r²SCAN+U run on copper oxide Cu8O7 in I-4m2, no. 119 finished: plasma energy ħω_p = 0.78 eV, Fermi-surface rms average of vF = 1.30 ×10⁵ m/s, ρ0λ product = 142 ×10⁻¹⁶ Ω m², smallest intraband plasma frequency = 0.75 eV, maximum plasma energy ħω_p = 0.80 eV, electrical resistivity times electron mean free path (ρ·λ) for transport along the best axis = 121 ×10⁻¹⁶ Ω m²
DFT (r2SCAN) run on NaCuCrSe3 in P21/m finished: plasma energy ħω_p = 1.99 eV, Fermi-surface rms average of vF = 3.38 ×10⁵ m/s, ρ0λ product = 44.1 ×10⁻¹⁶ Ω m², smallest intraband plasma frequency = 0.38 eV, maximum plasma energy ħω_p = 2.98 eV, electrical resistivity times electron mean free path (ρ·λ) for transport along the best axis = 19.2 ×10⁻¹⁶ Ω m²
DFT (r2SCAN) run on Y2Ni3IrGa4 in P-4m2 finished: plasma energy ħω_p = 4.51 eV, Fermi-surface rms average of vF = 4.61 ×10⁵ m/s, ρ0λ product = 11.9 ×10⁻¹⁶ Ω m², smallest intraband plasma frequency = 3.61 eV, maximum plasma energy ħω_p = 4.90 eV, electrical resistivity times electron mean free path (ρ·λ) for transport along the best axis = 9.87 ×10⁻¹⁶ Ω m²
DFT (r2SCAN) run on PdPtAuIn in Pmmm finished: plasma energy ħω_p = 3.86 eV, Fermi-surface rms average of vF = 7.92 ×10⁵ m/s, ρ0λ product = 27.0 ×10⁻¹⁶ Ω m², smallest intraband plasma frequency = 3.28 eV, maximum plasma energy ħω_p = 4.53 eV, electrical resistivity times electron mean free path (ρ·λ) for transport along the best axis = 20.5 ×10⁻¹⁶ Ω m²
r²SCAN+rVV10 run on rubidium protactinium plutonium sulfide Rb3PaPu2S6 in C2/m, no. 12 finished: plasma energy ħω_p = 0.55 eV, Fermi-surface rms average of vF = 0.69 ×10⁵ m/s, ρ0λ product = 125 ×10⁻¹⁶ Ω m², smallest intraband plasma frequency = 0.27 eV, maximum plasma energy ħω_p = 0.72 eV, electrical resistivity times electron mean free path (ρ·λ) for transport along the best axis = 77.3 ×10⁻¹⁶ Ω m²
DFT (r2SCAN) run on Sr-Mg-Ag compound Sr8MgAg2 in C2/m, no. 12 finished: plasma energy ħω_p = 2.21 eV, Fermi-surface rms average of vF = 3.16 ×10⁵ m/s, ρ0λ product = 34.4 ×10⁻¹⁶ Ω m², smallest intraband plasma frequency = 1.86 eV, maximum plasma energy ħω_p = 2.41 eV, electrical resistivity times electron mean free path (ρ·λ) for transport along the best axis = 29.3 ×10⁻¹⁶ Ω m²
DFT (r2SCAN) run on La-Au-Ga-Al compound La5AuGa4Al15 in I4mm, no. 107 finished: plasma energy ħω_p = 3.07 eV, Fermi-surface rms average of vF = 3.65 ×10⁵ m/s, ρ0λ product = 21.8 ×10⁻¹⁶ Ω m², smallest intraband plasma frequency = 2.81 eV, maximum plasma energy ħω_p = 3.18 eV, electrical resistivity times electron mean free path (ρ·λ) for transport along the best axis = 21.1 ×10⁻¹⁶ Ω m²
DFT (r2SCAN) run on ordered Hf0.5Zr0.5B2 in Pmmm, no. 47 finished: plasma energy ħω_p = 4.67 eV, Fermi-surface rms average of vF = 9.81 ×10⁵ m/s, ρ0λ product = 22.5 ×10⁻¹⁶ Ω m², smallest intraband plasma frequency = 4.53 eV, maximum plasma energy ħω_p = 4.75 eV, electrical resistivity times electron mean free path (ρ·λ) for transport along the best axis = 21.6 ×10⁻¹⁶ Ω m²